crystal & symmetry & method & result \\
\hline
CdHg5S3Te3 & P3m1 & LDA & conventional cell volume (Z = 1) 347.9 Å³ \\
tetragonal Nb2 O6 Sn1 Sr1 & P4/mmm & r2SCAN & conventional cell volume 132.0 Å³; number of formula units Z 1; volume per atom 13.20 Å³ \\
tetragonal Ca1 Ga1 Sr1 & P4/nmm & HSE06 & conventional cell volume 207.9 Å³; number of atoms in the cell 6 \\
trigonal As2 Ca1 Zn2 & P$\bar{3}$m1 & PBE & conventional cell volume (Z = 1) 107.0 Å³ \\
monoclinic S4 Ta1 W1 & Cm & PBE+D3(BJ) & conventional cell volume 430.3 Å³; number of atoms in the cell 24 \\
KHgS & C2/m & PBEsol & conventional cell volume 330.2 Å³; number of atoms in the cell 12 \\
MgGeP2 & I-42d & PBE & conventional cell volume 365.6 Å³; number of formula units Z 4 \\
orthorhombic B2 Ca3 O6 & Pnnm & r2SCAN & conventional cell volume (Z = 2) 272.1 Å³ \\